Computed values

Mn₃In₄Cl₁₀ in I4/mmm was studied in r2SCAN+U+rVV10 shifted to the HSE06 gap, where its onset of direct absorption at 1 per μm equals 4.03 eV, its computed onset above band gap equals 0.02 eV, its onset of direct absorption at 10 per μm equals 4.42 eV, its direct absorption at 589 nm equals 0.00 per μm and its efficiency of an ideal solar cell 0.5 μm thick by direct absorption equals 0.0 %.
The zinc-vacancy pair (Zn_{Ga}–V_{Ga}) in gallium monophosphide was studied in HSE06 hybrid DFT (remark: Zn_Ga–v_Ga(-1) can rearrange into a lower defect; the host may rearrange around Zn_Ga–v_Ga(-1); the host may rearrange around Zn_Ga–v_Ga(-2); Zn_Ga–v_Ga can rearrange into a lower defect), where its transition level above valence band (-1/-2) equals 0.86 eV and its transition level below conduction band (-1/-2) equals 1.38 eV.